Computed values

## tetragonal TlCuCd2Sb2Se2S4 in I-42m, No. 121
r²SCAN results
total spin moment: 0.00 μB/formula unit

## monoclinic Rb4Cr2O5 in Cm, No. 8
PBE+U results
total spin moment: 0.00 μB/formula unit

## Zr3TiN5 in Cmcm
r²SCAN results
magnetic moment: 0.00 μB per formula unit

## VSb3Se8 in R-3m
v2-sregTM results
total magnetic moment per formula unit: 1.71 μB

## BaSrCa4 in F-43m
r²SCAN results
total magnetization per formula unit: 0.02 μB

## orthorhombic SrMg4Ag in Cmcm, No. 63
r²SCAN results
magnetic moment: 0.00 μB/formula unit

## cubic Sc6Ni16Ge7 in Fm-3m, No. 225
r²SCAN results
remark: the magnetic order is undecided
net moment per formula unit: 0.92 μB

## monoclinic Ca2FeTaO6 in P2_1/m, No. 11
r²SCAN results
magnetic moment: 0.00 μB per formula unit

## tetragonal NbZn2Al in P4/mmm, No. 123
r²SCAN results
net magnetic moment: 0.00 μB per formula unit

## Th4Ir7Cu in R-3m
r²SCAN results
magnetic moment: 0.00 μB/formula unit

## GdO(NO3) in Aem2
r2SCAN+rVV10 results
total magnetic moment: 0.00 μB per formula unit

## C15 ZrZn2
r²SCAN results
total spin moment: 1.10 μB/formula unit

## orthorhombic Ba2GdInTe5 in Cmc2_1, No. 36
HSE06 results
total spin moment per formula unit: 7.00 μB

## Al2GeAs2Te in R3m
r²SCAN results
net magnetic moment: 0.00 μB per formula unit

## GdLuO3 in Pnma
HISS results
remark: other calculations of this phase find no net moment
total magnetic moment: 7.0 μB/formula unit

## orthorhombic ScReAl in Cmcm, No. 63
r²SCAN results
net moment per formula unit: 0.00 μB

## tetragonal Fe2GaAl in I4/mmm, No. 139
r²SCAN results
net moment: 0.00 μB/formula unit

## rhombohedral AgP3Se6 in R3, No. 146
optB86b-vdW results
total spin moment: 0.00 μB/formula unit

## WMo3O6 in P1
r2SCAN+U results
remark: the magnetic order is undecided
magnetic moment: 0.00 μB per formula unit

## eulytine (bismuth orthosilicate)
r²SCAN results
total magnetic moment: 0.00 μB/formula unit

## tetragonal Ni8Al in I4/mmm, No. 139
HISS results
magnetic moment: 5.51 μB per formula unit

## UFe2CSi in Cmcm
LDA results
magnetic moment: 0.49 μB per formula unit

## Cr2O3 in R-3c
PBEsol results
remark: not the ground state
net moment per formula unit: 6.0 μB

## tetragonal CaMnGa3 in I-4m2, No. 119
r²SCAN results
magnetic moment per formula unit: 0.00 μB